DFT results

At the r2SCAN meta-GGA level, the Sc-Mg-Au compound ScMgAu6 (C2/m, no. 12) shows a density of states at the Fermi energy of 0.38 per eV per atom.